Computed values

| Formula | Space group | Case | Method | Remark | Result |
|---|---|---|---|---|---|
| HgZnS2 | Pna21 | +2% biaxial strain in the (001) plane | DFT-HSE06 | - | lowest zone-centre optic mode frequency (negative when imaginary) 32.93 cm^-1 |
| Bi2TeS2 | R3m | S on Bi's site, site 3a at 0 0 0, in the growth that favours it most | r²SCAN+rVV10 with HSE06 band edges | - | formation energy at the VBM for charge state +1 0.78 eV; formation energy at the VBM for charge state 0 1.48 eV; formation energy at the VBM for charge state -1 2.19 eV |
| B2 Mg5 O10 Sn1 | C2/m, No. 12 | - | DFT-r2SCAN | - | E<sub>hull</sub> 0.0 meV per atom; cohesive energy per atom 5.68 eV/atom; ρ 3.96 g/cc; formation enthalpy with spin-orbit coupling -2.757 eV/atom |
| thulium nickel germanide (TmNiGe) | P6<sub>3</sub>/mmc, No. 194 | - | DFT-PBEsol | - | heat of formation -0.69 eV/atom |
| intermetallic Hf<sub>4</sub>Fe<sub>3</sub>Pd | Pmmm, No. 47 | - | r²SCAN + spin-orbit coupling | - | local orbital moment on Pd for spin quantisation along the c axis 0.007 Bohr magnetons; Pd orbital moment for magnetization along the a axis 0.015 Bohr magnetons |
| zinc thioaluminate (ZnAl<sub>2</sub>S<sub>4</sub>) | P-42m, No. 111 | - | DFT-PBEsol | without LO-TO splitting | highest phonon wavenumber at q = 0 (without LO–TO splitting) 472 cm^-1 |
| SrGeO3 | P-1 | (010) surface, ending in 3 O over 2 Sr | DFT-r2SCAN | - | γ<sub>surf</sub> 0.44 J m⁻² |
| magnesium indium tin nitride (MgIn<sub>2</sub>SnN<sub>4</sub>) | Pmn2<sub>1</sub>, No. 31 | (010) slab | DFT-r2SCAN | - | γ<sub>surf</sub> 1.50 J m⁻² |
| intermetallic V<sub>9</sub>Fe<sub>3</sub>Ga<sub>4</sub> | Pm, No. 6 | - | DFT-r2SCAN | - | heat of formation -0.20 eV/atom |
| C2 K1 O2 | C2/m, No. 12 | with the lattice vectors of RbC<sub>2</sub>O<sub>2</sub> | DFT-PBEsol | - | static dielectric constant ε<sub>0</sub> 8.0 |
| RbSmSe<sub>2</sub>(10-14) on top of CuInTe<sub>2</sub>(110) | - | - | r²SCAN+rVV10 | - | interfacial work of separation 0.44 J m⁻²; minimum distance across the interface d<sub>min</sub> 2.44 angstrom; interfacial dipole shift -1.15 eV |
| a-SiLaON (36.1 at.% Si, 4.5 at.% La, 20.8 at.% O and 38.7 at.% N) | - | - | r²SCAN+rVV10 | a learned potential made the glass | glass-limit thermal conductivity at 300 K from Cahill's formula 1.3 W/m-K; Cahill-Pohl minimum thermal conductivity at high temperature 1.7 W/m-K; longitudinal elastic wave speed 7.65 km s⁻¹; S-wave velocity 4.37 km s⁻¹ |